Calculated properties

SnY2CaO6 (space group R-3) by r2SCAN → convex hull distance ΔE_hull 99 meV/atom, cohesion energy 6.16 eV atom⁻¹, crystallographic density Dx 5.11 g/cc, formation energy E_f calculated with spin–orbit coupling (SOC) -3.090 eV atom⁻¹
GePoO4 (space group I4_1/amd) by r2SCAN → me* 1.10 m_e
CuBSeS (space group I2_12_12_1) by HSE06 → electronic dielectric constant 7.40, n 2.72, birefringence 0.055, reflectivity below the band gap 0.214, αe 10.0 Å³ per formula unit
gamma-CuTi-type AgTi, 300 K by r2SCAN → κ-weighted median phonon group velocity for transport along the least conductive direction 1.9 km/s, median lifetime of phonons carrying heat along the worst-conducting direction 8.9 ps
CoLaSr2O5 (space group Fmmm) by r2SCAN+U → volume 14.7 A^3/atom
C13H10FNO4S (space group Pc) by r2SCAN+rVV10 → NN C–H separation 1.08 Å, NN O–N separation 1.23 Å, NN C–F separation 1.34 Å, closest C–C contact distance 1.39 Å, NN O–S separation 1.45 Å
CaSrSe2 (space group P6_3/mmc) by r2SCAN+rVV10 → average net Bader charge per Sr atom 1.49 e, average net Bader charge per Ca atom 1.50 e, average net Bader charge per Se atom -1.50 e
Zr3Te(110) [I-4] deposited on NaCl(100) [Fm-3m] by r2SCAN+rVV10 (remark: this method failed a lab check: work of separation) → interfacial work of separation 0.703 J/m2
Co4Fe3Ni (space group P-4m2), at 12 GPa by LDA (remark: doubtful) → electronic density of states near the Fermi level (within about 0.2 eV) 1.670 states/eV per atom, spin polarisation of the electronic states near the Fermi level -0.35 %, largest atomic spin magnetic moment 1.165 Bohr magnetons, MAE (positive for easy axis) -0.008 meV/atom, magneto-crystalline anisotropy energy (MAE) per volume (positive values favour an easy axis) -0.131 MJ/m³, M_orb for the most magnetic atomic species 0.036 Bohr magnetons
ilmenite-type ZnGeO3 (space group R-3), Al on Zn's site by HSE06 → (1+/0) defect level above the top of the valence band 4.40 eV, (1+/0) defect level below the bottom of the conduction band 0.02 eV
AgGa0.233Rh0.767O2 (space group R-3m), disordered solid solution by HSE06 → computed band gap in the presence of spin-orbit coupling 2.49 eV, computed smallest direct gap 2.87 eV, computed band-gap bowing 0.66 eV
BaSbAsO6 (space group P312), at 300 K by r2SCAN → lattice thermal conductivity 8.1 W/m·K, isotopically pure lattice thermal conductivity 8.2 W/m·K, lattice thermal conductivity at a grain size of 100 nm 5.7 W/m·K, lattice contribution to the thermal diffusivity 3.9 mm²/s, volumetric heat capacity at constant volume 2.06 MJ/(m³ K), heat-capacity-weighted anharmonic phonon linewidth as a percentage of frequency 1.0
Y6C2PTe3 (space group C2/m) by r2SCAN → C44 60.7 GPa, C55 61.8 GPa, C66 58.1 GPa, C15 -12.9 GPa, C25 13.5 GPa, C35 0.4 GPa
InTlCl2 (space group Fm-3m) by r2SCAN+rVV10 → net magnetic moment μ 0.00 μB per atom
GdMn2O5 (space group Pbam) by r2SCAN+U and HSE06 → static relative permittivity 13.8
InN (space group F-43m), interstitial N by r2SCAN with HSE06 band edges (remark: further charges may be stable) → (2+/1+) defect level above the top of the valence band 0.45 eV, (2+/1+) defect level below the bottom of the conduction band 0.02 eV